Computed values

Crystal & Symmetry & System & Method & Result \\
\hline
β-Al2TiO5 & Cmcm & (011) surface & r2SCAN & surface ionization potential 7.19 eV \\
LaMn2O5 & Pbam & (010) surface, ending in 2 O over La, from the bulk band edges & HSE06 & surface ionization potential 7.63 eV \\
Ca2CoIrO6 & P21/c, #14 & (010) facet, top layer O, then O, pattern: 2 of 2 that end so, from the bulk band edges & HSE06 & surface ionization potential 6.81 eV \\
Al2SrTe4 & P4/nbm, #125 & (101) facet, 7.7 Å slab & HSE06 & surface ionization potential 5.83 eV \\
Ba2S4Sn & Ama2, #40 & (010) facet, top layer half a plane of Ba, then S, from the bulk band edges & HSE06 & surface ionization potential 4.99 eV \\
AsK2Pb2Sb & P3m1, #156 & (11-20) facet, 6.6 Å slab & LDA & surface ionization potential 3.67 eV \\
barium gallate & Cmc21, #36 & (010) facet, top layer O, then 2 Ga, from the bulk band edges & r2SCAN & surface ionization potential 7.24 eV \\
rubidium chromate & Pnma, #62 & (001) facet, spin-restricted & r²SCAN+U & surface ionization potential 5.47 eV \\
CsO6UV & P21/c, #14 & (021) facet, top layer O (out of CsUV2O9), then CsUV2O8 (out of CsUV2O9) and O, from the bulk band edges & HSE06 & surface ionization potential 7.62 eV \\
BaBi2Se4 & Cmcm, #63 & (001) facet, top layer Se, then Bi, from the bulk band edges & r²SCAN+rVV10 & surface ionization potential 5.63 eV \\
Cs3Sb2Br9 & P-3m1 & (0001) surface & r²SCAN+rVV10 & surface ionization potential 5.62 eV \\
Ag4As2Ba & P42/mnm, #136 & (001) facet, 4.3 Å slab & r2SCAN & surface ionization potential 2.91 eV \\
potassium dimolybdate & P-1, #2 & (100) facet, top layer O, then O, from the bulk band edges & HSE06 & surface ionization potential 8.03 eV \\
KLi2Sb & - & (010) surface slab, roughly 14 angstroms thick, using the ordered phase's crystallographic axes & r2SCAN & ionization potential 3.06 eV \\
Li3LaAs2 & - & (10-10) film, about 11 Å thick, with Cu for the outermost Li & PBEsol & ionization potential 4.81 eV \\
CaGeO5Sn & C2/c, #15 & (100) facet & r2SCAN & surface ionization potential 6.74 eV \\
AsSe3Si & R-3, #148 & (10-17) facet, top layer Se, then Se (out of SiSe), Si (out of SiSe), Se, As and Se, from the bulk band edges & r²SCAN+rVV10 & surface ionization potential 5.45 eV \\
GeScSe3 & R-3, #148 & (0001) facet & r²SCAN+rVV10 & surface ionization potential 6.38 eV \\
BaAl2O4 & P212121 & (010) surface, ending in 2 Al over 2 O, from the bulk band edges & HSE06 & surface ionization potential 7.36 eV \\
Sc2SnTe4 & C2/m, #12 & (100) facet & r²SCAN+rVV10 & surface ionization potential 4.46 eV \\
H-LaBO3 & P21/m & (10-1) surface, ending in 2 O over B, from the bulk band edges & r2SCAN & surface ionization potential 6.15 eV \\
Ca2MnO6V & P21/m, #11 & (010) facet, top layer Ca2O2, then 2 O, from the bulk band edges & r²SCAN+U & surface ionization potential 2.94 eV \\
orthorhombic beryllium silicon nitride & Pna21, #33 & (010) facet, 14.4 Å slab & rSCAN & surface ionization potential 6.70 eV \\
cadmium iodide & R-3m, #166 & 2D form, 4 monolayers & rVV10 & surface ionization potential 6.36 eV \\